Simulation summary

| compound | space group | system | theory | remark | result |
|---|---|---|---|---|---|
| BaP<sub>2</sub>Pd<sub>5</sub> | Immm, No. 71 | - | r2SCAN | - | real part of the relative permittivity at 633 nm 3.8; dielectric loss factor ε″ at 633 nm wavelength 11 |
| Cs3AsS4 | Pnma | Cl on S's site, site 4c at 0.21 0.25 0.75 | r²SCAN+rVV10 with HSE06 band edges | - | zero-phonon transition energy for electron capture by the q = +1 defect 2.00 eV; reorganization energy for electron capture by the q = +1 defect 1.17 eV; mean phonon energy of the q → q − 1 electron-capture transition with q = +1 32 meV; HR factor S, lower limit (e⁻ capture, charge state +1) 36.8; configuration-coordinate crossing-point barrier for electron capture by the +1 charge state 0.15 eV; vertical emission energy for radiative electron capture by the +1 state 0.83 eV |
| Bi<sub>2</sub>PtSe<sub>2</sub>Sn<sub>2</sub> | C2/m, No. 12 | - | HSE06 | - | bandgap calculated with spin–orbit coupling (SOC) 0.00 eV |
| Bi3SbS3Te3 | Pm | -0.8% uniaxial strain along [010] | ωB97X | - | calculated band gap E<sub>g</sub> 4.77 eV |
| L21 CuNi<sub>2</sub>Sn | - | ε_[110] = +1%, uniaxial | PBEsol+DMFT | - | maximum PM-phase persistent d-shell moment 0.056 μB; maximum instantaneous local moment of a d shell 0.934 μB; quasiparticle mass renormalization 1.275 |
| Bi<sub>2</sub>Pd<sub>4</sub>Sb<sub>2</sub>Zr<sub>3</sub> | I-42m, No. 121 | calculated at 300 K | r2SCAN | - | frequency at 50% cumulative lattice thermal conductivity for 100 nm grains 49 cm⁻¹; frequency at 90% cumulative lattice thermal conductivity for 100 nm grains 108 cm⁻¹ |
| Cs3Au2I | P4/mmm | - | r2SCAN | - | calculated band gap E<sub>g</sub> 2.01 eV |
| Al<sub>3</sub>Ni<sub>2</sub>PdY<sub>3</sub> | P-62m, No. 189 | - | r2SCAN | - | elastic constant C<sub>11</sub> 135 GPa; elastic constant C<sub>12</sub> 65.9 GPa; elastic constant C<sub>13</sub> 93.8 GPa; elastic constant C<sub>33</sub> 118 GPa; elastic constant C<sub>44</sub> 56.0 GPa |
| BaGeO<sub>6</sub>Te | P312, No. 149 | free carriers (electrons) | r²SCAN with spin–orbit coupling | - | max. power factor/τ (T = 300 K) 2.9 ×10¹⁰ W/(m K² s); max. power factor/τ (T = 600 K) 7.9 ×10¹⁰ W/(m K² s); max. power factor/τ (T = 900 K) 14 ×10¹⁰ W/(m K² s) |
| GeLaNi | P6<sub>3</sub>/mmc, No. 194 | neutral Ni-site vacancy, 24-atom simulation cell | PBEsol | - | average DOS within approximately ±0.4 eV of the Fermi level 0.904 states/eV per atom |
| La<sub>2</sub>O<sub>6</sub>RhY | P2<sub>1</sub>/c, No. 14 | - | HSE06 | - | calculated band gap E<sub>g</sub> 3.63 eV |
| AgBa<sub>5</sub>Bi<sub>3</sub> | P6<sub>3</sub>/mcm, No. 193 | - | HSE06 | - | calculated band gap E<sub>g</sub> 0.24 eV |
| LiPt<sub>2</sub>Yb<sub>2</sub> | Immm, No. 71 | - | r2SCAN | - | mean Bader charge on lithium atoms 0.85 e; mean Bader charge on ytterbium atoms 1.35 e; mean Bader charge on platinum atoms -1.78 e |
| ordered CaZnSi<sub>0.5</sub>Ge<sub>0.5</sub> | P-6m2, No. 187 | - | PET-OMAD-S (machine-learned potential) | - | lowest zone-center optical phonon frequency (negative if imaginary) 58.89 cm⁻¹ |
| Br<sub>6</sub>CsCuZr | C2, No. 5 | - | r²SCAN+rVV10 | - | V<sub>zz</sub>(Cs) -5.60 ×10²¹ V/m²; cesium electric field gradient (EFG) asymmetry parameter 0.77; magnitude of the Cs quadrupole coupling constant 0.464 MHz; highest ν<sub>NQR</sub>(Cs) 0.093 MHz; V<sub>zz</sub>(Cu) -2.41 ×10²¹ V/m²; copper electric field gradient (EFG) asymmetry parameter 0.66 |
| AuBaLaTe<sub>3</sub> | Cmcm, No. 63 | - | r²SCAN+rVV10 | has imaginary modes; without LO-TO splitting | highest Γ-point phonon frequency 144 cm⁻¹ |
| ordered Ga<sub>0.5</sub>Al<sub>0.5</sub>PO<sub>4</sub> | C2, No. 5 | - | r2SCAN | - | V<sub>zz</sub>(Ga) -0.83 ×10²¹ V/m²; gallium electric field gradient (EFG) asymmetry parameter 0.43; magnitude of the Ga quadrupole coupling constant 3.42 MHz; highest ν<sub>NQR</sub>(Ga) 1.76 MHz; V<sub>zz</sub>(Al) -0.55 ×10²¹ V/m²; aluminum electric field gradient (EFG) asymmetry parameter 0.69 |
| TaVW14 | Cmmm | - | r2SCAN | - | density of states at the Fermi energy 0.36 per eV per atom |
| O<sub>3</sub>SrV | P-1, No. 2 | calculated at 300 K | r²SCAN+U | - | κ<sub>L</sub> 2.6 W/(m K); isotopically pure κ<sub>ph</sub> 2.7 W/(m K); κ<sub>ph</sub> with boundary scattering for 100 nm grains 2.2 W/(m K); lattice thermal diffusivity 1.2 mm²/s; constant-volume volumetric heat capacity ρc_v 2.22 MJ/(m³ K); C<sub>v</sub>-weighted anharmonic phonon linewidth as % of frequency 3.7 |
| Ge<sub>5</sub>TiU<sub>3</sub> | P6<sub>3</sub>/mcm, No. 193 | - | r2SCAN | - | density of states at the Fermi energy 0.88 per eV per atom |
| Ga<sub>3</sub>Ti<sub>2</sub>Zr<sub>3</sub> | P6<sub>3</sub>/mcm, No. 193 | (10-11) facet, terminated by half a layer of Zr, with TiGa, ZrGa, TiGa and 2 Zr beneath | r2SCAN | - | surface energy 1.96 J/m² |
| Sn (100)/LaInO<sub>3</sub> (001) (orthorhombic perovskite type) | - | - | r²SCAN+rVV10 with HSE06 band edges | - | Schottky barrier to the conduction band 1.48 eV |
| Al<sub>4</sub>FeGe<sub>2</sub>Y<sub>2</sub> | I4/mmm, No. 139 | - | r2SCAN | - | Ge 4s orbital occupancy per atom 1.3; E<sub>F</sub>-referenced center of mass of the occupied Ge 4s partial DOS -8.69 eV; Ge 4p orbital occupancy per atom 3.0; E<sub>F</sub>-referenced center of mass of the occupied Ge 4p partial DOS -2.79 eV |
| InGaP<sub>2</sub> (100) (P-4m2) [zincblende (110)]/AlGa<sub>3</sub>N<sub>4</sub> (010) (Cm) [wurtzite (11-20)] stack | - | - | r²SCAN+rVV10 | - | work of separation (WoS) 1.33 J/m²; minimum atom–atom distance between film and substrate 1.76 angstrom; interface dipole potential 0.459 eV |
| LiNdO<sub>4</sub>Ti | P4/nmm, No. 129 | calculated at 300 K | r2SCAN | - | 50% thermal conductivity accumulation frequency 67 cm⁻¹; 90% thermal conductivity accumulation frequency 362 cm⁻¹ |
| NdRhO<sub>3</sub> (100) (Pnma) on BiVO<sub>4</sub> (010) (C2/c) | - | - | r²SCAN+rVV10 with HSE06 band edges | 4f levels left out | VBM of the film relative to the substrate 1.16 eV; CBM of the film relative to the substrate 0.280 eV |
| wolframite-type ScTaO4 | P2/c | - | AK13 | - | average electronic part of the relative permittivity 4.633; static refractive index n(0) averaged over directions 2.152 |
| S<sub>2</sub>Zr | C2/m, No. 12 | - | r²SCAN+D3(BJ) | - | cell volume per atom 23.0 A^3/atom |
| B<sub>4</sub>NiRh<sub>4</sub>Y<sub>2</sub> | Fmmm, No. 69 | - | r2SCAN | - | mean Bader charge on yttrium atoms 1.76 e; mean Bader charge on nickel atoms -0.26 e; mean Bader charge on rhodium atoms -0.59 e; mean Bader charge on boron atoms -0.23 e |
| CF<sub>4</sub> | C2/c, No. 15 | - | vdW-DF-C09 | - | lowest zone-center optical phonon frequency (negative if imaginary) 45.04 cm⁻¹ |
| Ta3Fe5B2 | P4/mbm | - | r2SCAN | - | Ta 5d PDOS at E<sub>F</sub> (states/eV/Ta atom) 0.19; Fe 3d PDOS at E<sub>F</sub> (states/eV/Fe atom) 0.38; B 2p PDOS at E<sub>F</sub> (states/eV/B atom) 0.082 |
| CCuNO | P2<sub>1</sub>/m, No. 11 | - | G0W0+BSE | - | exciton binding energy (lowest direct state) 1.311 eV; first bright exciton energy E<sub>X</sub> 4.225 eV; n at 589 nm including e–h interaction 1.939 |